First-principles data

formula, symmetry, functional, remark, result
Mo2RhNi, Pmmm, PET-OMat-S (machine-learned potential), -, cell volume V 55.91 Å³; number of atoms in the cell 4; volume per atom 13.98 Å³
WMoGeSi3, "P4/mmm, #123", PET-OMAD-S (machine-learned potential), -, cell volume V 164.4 Å³; number of formula units Z 2
B2 RuAl, "Pm-3m, #221", LDA, -, cell volume V (Z = 1) 25.88 Å³
RuWCN, "P3m1, #156", SevenNet-l3i5 (machine-learned potential), -, cell volume V 85.03 Å³; number of atoms in the cell 8
NiAlAsSe, "P3m1, #156", r²SCAN+rVV10, -, cell volume V (20 atoms) 373.2 Å³; volume per atom 18.66 Å³
Ti6MoCu, "I4/mmm, #139", MACE-MPA-0 (machine-learned potential), -, cell volume V (16 atoms) 254.9 Å³
Zr3SnS, "Pnma, #62", r²SCAN, -, cell volume V 415.4 Å³; number of atoms in the cell 20
LaNdMn2As2Te2, "P2_1/m, #11", r²SCAN+rVV10, -, cell volume V (16 atoms) 431.0 Å³; volume per atom 26.94 Å³
CsSm2AgS4, "Cmcm, #63", r²SCAN+rVV10, -, cell volume V 838.1 Å³; number of atoms in the cell 32
C13H11Cl2NO2S, "P-1, #2", r²SCAN+rVV10, -, cell volume V (Z = 2) 636.6 Å³
Ru2Co, "P-3m1, #164", r²SCAN, doubtful, cell volume V 38.71 Å³; number of formula units Z 1
MnIn2O4, Fd-3m, PBE, -, cell volume V 759.4 Å³; number of atoms in the cell 56
ZnCdSn2O6, "R3, #146", PBE+D3(BJ), -, cell volume V (hexagonal axes) 371.5 Å³; number of formula units Z 3
Ca3GeS4, "Pmn2_1, #31", HSE06, -, cell volume V (Z = 2) 369.4 Å³
HgS, "P6_3mc, #186", PBEsol, -, cell volume V 408.5 Å³; number of atoms in the cell 16
HfCo2, "Fd-3m, #227", LDA, doubtful, cell volume V (24 atoms) 299.8 Å³
NaAgO, "F-43m, #216", PBEsol, -, cell volume V (12 atoms) 174.9 Å³
Pr2ZnSi, "P4/mmm, #123", SevenNet-0 (machine-learned potential), -, cell volume V 99.79 Å³; number of formula units Z 1; volume per atom 24.95 Å³
Y3Cd4Al2, "C2/m, #12", PET-OMat-S (machine-learned potential), -, cell volume V (Z = 2) 425.7 Å³
BeHg3Te4, I-42m, LDA, -, cell volume V 475.2 Å³; number of formula units Z 2; volume per atom 29.70 Å³
Rb4Hf5O12, R-3, r²SCAN+rVV10, -, cell volume V (hexagonal axes) 1006 Å³; number of atoms in the cell 63
SbFeNi2O6, "R3, #146", PET-OMat-S (machine-learned potential), -, cell volume V (hexagonal axes) 327.1 Å³; number of formula units Z 3
BaCu2BiSb, "Pmmn, #59", PET-OMat-S (machine-learned potential), -, cell volume V 250.9 Å³; number of atoms in the cell 10
AuAlSnS4, "I-4, #82", PBEsol, -, cell volume V 319.2 Å³; number of atoms in the cell 14
NbB, "Fm-3m, #225", r²SCAN, -, cell volume V 98.00 Å³; number of atoms in the cell 8; volume per atom 12.25 Å³
AlSb, -, rVV10, -, cell volume V 245.7 Å³; number of formula units Z 4
Rb2GdScO4, "P-31m, #162", r²SCAN+rVV10, -, cell volume V 381.8 Å³; number of formula units Z 3
HgNi2Se3, "P-3m1, #164", r²SCAN, -, cell volume V (Z = 2) 229.4 Å³
SrLuO2Br, "Cmcm, #63", PBE, -, cell volume V 434.8 Å³; number of atoms in the cell 20
CsScF4, "Pmmn, #59", r²SCAN, -, cell volume V (24 atoms) 427.4 Å³
ordered Hg0.5Zn0.5Te, "R3m, #160", PBEsol, -, cell volume V (hexagonal axes) 373.3 Å³; number of atoms in the cell 12
LaTaO4, "P2/c, #13", PET-OMat-S (machine-learned potential), -, cell volume V (12 atoms) 168.6 Å³; volume per atom 14.05 Å³